## Fe$_{2}$Sb$_{3}$ (space group R$\bar{3}$c)
PBEsol+DMFT results
γ$_{el}$: 17.600 mJ/(mol K²)

## CsCl-type RhIn (space group Pm$\bar{3}$m), under biaxial strain of -0.5% in the (110) plane
PBEsol+DMFT results
γ$_{el}$: 4.218 mJ/(mol K²)

## Sr2Rh2Ru (space group Immm)
PBEsol+DMFT results
γ$_{el}$: 37.905 mJ/(mol K²)

## LiMoPO (space group Pmma)
PBEsol+DMFT results
γ$_{el}$: 12.132 mJ/(mol K²)

## MoN (space group P6$_{3}$/mmc), under uniaxial strain of -0.5% in the [0001] direction
PBEsol+DMFT results
γ$_{el}$: 1.864 mJ/(mol K²)

## hexagonal Rh6NdGe4 (space group P-6m2), external pressure of 16 GPa
PBEsol+DMFT results
γ$_{el}$: 9.03 mJ/(mol K²)

## BaTiRuO$_{6}$ (space group P$\bar{3}$1m)
PBEsol+DMFT results
γ$_{el}$: 10.323 mJ/(mol K²)

## Pt2CoCu4 (space group C2/m)
PBEsol+DMFT results
γ$_{el}$: 76.23 mJ/(mol K²)

## TiMo$_{4}$Al (space group C2/m)
PBEsol+DMFT results
γ$_{el}$: 13.236 mJ/(mol K²)

## Al9Ni4Pt2 (space group R3)
PBEsol+DMFT results
γ$_{el}$: 9.57 mJ/(mol K²)

## TiGa$_{2}$Al (space group I4/mmm)
PBEsol+DMFT results
γ$_{el}$: 4.044 mJ/(mol K²)

## Pd$_{6}$NiAg (space group P4/mmm), under uniaxial strain of -0.5% in the [001] direction
PBEsol+DMFT results
γ$_{el}$: 25.888 mJ/(mol K²)

## Nb$_{3}$Se (space group Pm$\bar{3}$n)
PBEsol+DMFT results
γ$_{el}$: 5.436 mJ/(mol K²)

## Ta$_{3}$W$_{2}$Ru (space group P4/mmm)
PBEsol+DMFT results
γ$_{el}$: 7.458 mJ/(mol K²)

## YRu$_{2}$BP (space group Cmcm)
PBEsol+DMFT results
γ$_{el}$: 5.700 mJ/(mol K²)

## Co$_{2}$Ge$_{2}$Si (space group P$\bar{3}$m1)
PBEsol+DMFT results
γ$_{el}$: 6.735 mJ/(mol K²)

## PdIrGe$_{2}$ (space group Pmc2$_{1}$)
PBEsol+DMFT results
γ$_{el}$: 1.728 mJ/(mol K²)

## MoCrAs$_{4}$ (space group Cm)
PBEsol+DMFT results
γ$_{el}$: 9.258 mJ/(mol K²)

## NbCr$_{3}$Al$_{2}$C$_{2}$ (space group P3m1)
PBEsol+DMFT results
γ$_{el}$: 17.832 mJ/(mol K²)

## Ta2VN3 (space group R32)
PBEsol+DMFT results
γ$_{el}$: 0.630 mJ/(mol K²)

## TiCoPtAl (space group I$\bar{4}$m2)
PBEsol+DMFT results
γ$_{el}$: 5.236 mJ/(mol K²)

## TiAlCu3 (space group R-3m), R-3m order with 57% unlike pairs
PBEsol+DMFT results
γ$_{el}$: 11.235 mJ/(mol K²)

## Rh$_{2}$NiAl (space group Fm$\bar{3}$m), (110) slab, slab thickness = 8.3 Å
PBEsol+DMFT results
γ$_{el}$: 23.896 mJ/(mol K²)

## Hf$_{2}$Mo (space group Cmcm), +2% axial strain along [010] at fixed cross-section
PBEsol+DMFT results
γ$_{el}$: 9.168 mJ/(mol K²)

## Y3Pd2Ga (space group P4/mmm)
PBEsol+DMFT results
γ$_{el}$: 8.346 mJ/(mol K²)

## Lu$_{5}$FeAg$_{4}$ (space group P4/mmm), in the unit cell of Sc$_{5}$FeAg$_{4}$
PBEsol+DMFT results
γ$_{el}$: 15.56 mJ/(mol K²)

## Co$_{2}$Pt$_{5}$Ni$_{3}$ (space group C2/m), under biaxial strain of +1.6% in the (001) plane
PBEsol+DMFT results
γ$_{el}$: 121.2 mJ/(mol K²)

## TiTa2V3N6 (space group P3m1)
PBEsol+DMFT results
γ$_{el}$: 9.25 mJ/(mol K²)

## V$_{4}$N (space group Pm$\bar{3}$m), under biaxial strain of +1% in the (110) plane
PBEsol+DMFT results
γ$_{el}$: 20.845 mJ/(mol K²)

## WIrRhAl (space group I4/mmm)
PBEsol+DMFT results
γ$_{el}$: 2.600 mJ/(mol K²)

## Nb2PtAl3 (space group Cmmm), -1% biaxial strain in the (001) plane
PBEsol+DMFT results
γ$_{el}$: 3.834 mJ/(mol K²)

## La$_{2}$TiZnAs$_{2}$O$_{2}$ (space group P$\bar{4}$m2), +1.5% axial strain along [100] at fixed cross-section
PBEsol+DMFT results
γ$_{el}$: 13.928 mJ/(mol K²)